DFT results

| crystal | symmetry | case | theory | work of adhesion to Cu(111) (r2SCAN+rVV10) [J/m^2] |
|---|---|---|---|---|
| orthorhombic Be4IrPt | F222 | partner: Cu(111) | r2SCAN+rVV10 | 4.05 |